Calculations on Ba5In4Te4S7 (Imm2) with revPBE+D3 yield a unit cell volume (Z = 2) of 1237 Å³.

With HSE06, we obtain for monoclinic NaO₃Zr (C2/m) a unit cell volume of 265.9 Å³ and a number of atoms in the cell of 20.

Calculations on trigonal BiLaMnO₆ (P312) with PBEsol+U (remark: not the ground state) yield a unit cell volume (9 atoms) of 124.8 Å³.

With PBE, we obtain for WC-type HfS (P6̄m2) a unit cell volume (2 atoms) of 34.51 Å³.

Calculations on monoclinic Ge₄Hf₄Ni (C2/m) with PET-OMat-S (machine-learned potential) yield a unit cell volume (Z = 2) of 313.8 Å³.

With optB86b-vdW, we obtain for orthorhombic C₂InN₃ (Ama2) a unit cell volume of 397.7 Å³ and a number of atoms in the cell of 24.

Calculations on CdZn3S3Te (R3m) with PET-OMat-S (machine-learned potential) yield a unit cell volume (hexagonal axes) of 572.3 Å³ and a number of formula units Z of 3.

Calculations on Al3InGa2As6 (P1) with PBEsol yield a unit cell volume (12 atoms) of 285.0 Å³.